CrTa₄S₈ (P6₃/mmc, #194) by DFT-r2SCAN → incompressibility 86 GPa
SrCaMgSi2O7 (P21) by DFT-r2SCAN → incompressibility 93 GPa
SrTaO₃ (P4/mbm, #127) by DFT-r2SCAN → incompressibility 187 GPa
Sc₃Zr₃MnSb₂ (P6̄2m, #189) by DFT-r2SCAN → incompressibility 78 GPa